Calculated properties

According to r2SCAN, orthorhombic aluminum telluride (Al<sub>2</sub>Te<sub>3</sub>) (No. 44) has a conventional cell volume of 327.2 Å³ and a number of atoms in the cell of 10.
According to HSE06+D3, monoclinic AlIn<sub>2</sub>GaSe<sub>2</sub>S<sub>2</sub> (No. 8) (remark: doubtful: it relaxed to a cell whose proportions differ from the given one's by over 8%) has a conventional cell volume (16 atoms) of 413.1 Å³ and a volume per atom of 25.82 Å³.
At the PBE level, orthorhombic niobium manganese nickel arsenide (Nb<sub>2</sub>MnNi<sub>6</sub>As<sub>4</sub>) (No. 31) shows a conventional cell volume (Z = 2) of 355.9 Å³.
At the revTPSS level, Ge6SSeTe4 (P-3m1) shows a conventional cell volume (Z = 1) of 291.8 Å³ and a volume per atom of 24.32 Å³.
At the PBE+D3(BJ) level, trigonal Mo<sub>4</sub>S<sub>3</sub>Se<sub>5</sub> (No. 156) shows a conventional cell volume (12 atoms) of 224.7 Å³ and a volume per atom of 18.73 Å³.
According to r2SCAN, orthorhombic zirconium titanium selenide (Zr<sub>3</sub>TiSe<sub>4</sub>) (No. 43) has a conventional cell volume of 1241 Å³ and a number of atoms in the cell of 64.
At the rVV10 level, cubic Ni<sub>2</sub>TiIn intermetallic (No. 225) shows a conventional cell volume (Z = 4) of 233.0 Å³.
At the MACE-MPA-0 (machine-learned potential) level, TiSnTe4 (Imma) shows a conventional cell volume of 774.6 Å³, a number of formula units Z of 4 and a volume per atom of 32.28 Å³.
At the r2SCAN level, tetragonal MoAl<sub>2</sub> intermetallic (No. 139) shows a conventional cell volume of 91.07 Å³ and a number of atoms in the cell of 6.
According to r2SCAN, antifluorite Mg<sub>2</sub>Pb has a conventional cell volume (Z = 4) of 318.4 Å³.
At the MACE-MPA-0 (machine-learned potential) level, rhombohedral manganese germanide (Mn<sub>5</sub>Ge) (No. 155) (remark: not the ground state) shows a conventional cell volume (hexagonal axes, Z = 3) of 204.4 Å³.
According to rVV10, NaBO2 (C2/c) has a conventional cell volume of 172.3 Å³ and a number of formula units Z of 4.
At the SevenNet-l3i5 (machine-learned potential) level, rhombohedral strontium magnesium niobium oxide (SrMg<sub>2</sub>Nb<sub>2</sub>O<sub>8</sub>) (No. 160) shows a conventional cell volume (hexagonal axes, 39 atoms) of 560.9 Å³.
According to r2SCAN, hexagonal YSi<sub>2</sub> has a conventional cell volume of 57.30 Å³, a number of formula units Z of 1 and a volume per atom of 19.10 Å³.
At the PBE level, trigonal molybdenum iron phosphide (MoFeP<sub>2</sub>) (No. 164) shows a conventional cell volume of 52.85 Å³ and a number of formula units Z of 1.
According to r2SCAN, trigonal magnesium mercury oxide (Mg<sub>2</sub>HgO<sub>3</sub>) (No. 164) has a conventional cell volume of 65.34 Å³ and a number of formula units Z of 1.
According to AM05, triclinic hafnium zirconium oxide (HfZr<sub>3</sub>O<sub>8</sub>) (No. 1) has a conventional cell volume of 139.3 Å³ and a number of formula units Z of 1.
At the vdW-DF-cx level, CuAu-type NaBi shows a conventional cell volume of 56.38 Å³, a number of formula units Z of 1 and a volume per atom of 28.19 Å³.
At the r2SCAN+D3(BJ) level, monoclinic hafnium zirconium tin sulfide (HfZrSn<sub>6</sub>S<sub>16</sub>) (No. 8) shows a conventional cell volume of 1100 Å³ and a number of formula units Z of 2.
According to EAM (force field), Au3Cu2Ag (C2/m) has a conventional cell volume (12 atoms) of 183.9 Å³.
At the r2SCAN level, tetragonal Ti<sub>6</sub>CoPd intermetallic (No. 139) shows a conventional cell volume of 249.2 Å³ and a number of atoms in the cell of 16.
At the PBEsol level, cubic MnFe<sub>15</sub> intermetallic (No. 221) shows a conventional cell volume of 172.8 Å³ and a number of formula units Z of 1.
At the PBE level, rhombohedral strontium silver telluride (Sr<sub>5</sub>Ag<sub>6</sub>Te<sub>2</sub>) (No. 166) shows a conventional cell volume (hexagonal axes) of 1198 Å³ and a number of atoms in the cell of 39.
According to SevenNet-l3i5 (machine-learned potential), orthorhombic SnSiO<sub>4</sub> (No. 65) has a conventional cell volume of 121.8 Å³ and a number of formula units Z of 2.
According to r2SCAN+U, FeP2O7 (C2) has a conventional cell volume (Z = 2) of 230.8 Å³.
According to r2SCAN, rock-salt BaSe has a conventional cell volume of 293.4 Å³ and a number of formula units Z of 4.
According to r2SCAN, chalcopyrite InAlAs2 (I-42d) has a conventional cell volume of 407.0 Å³ and a number of atoms in the cell of 16.
At the MACE-MPA-0 (machine-learned potential) level, nickeline (NiAs) (No. 194) shows a conventional cell volume of 58.48 Å³ and a number of formula units Z of 2.
At the r2SCAN level, Gd2Ir2O7 (Fd-3m) shows a conventional cell volume (Z = 8) of 1076 Å³ and a volume per atom of 12.23 Å³.
According to PBEsol, hexagonal NbVRh<sub>6</sub> intermetallic (No. 187) has a conventional cell volume of 109.9 Å³, a number of atoms in the cell of 8 and a volume per atom of 13.74 Å³.
At the PBEsol+D3 level, Mg3ZnS4 (P-43m) shows a conventional cell volume of 169.6 Å³ and a number of formula units Z of 1.
At the PBE level, trigonal gadolinium yttrium oxide (GdYO<sub>3</sub>) (No. 156) shows a conventional cell volume of 70.57 Å³ and a number of atoms in the cell of 5.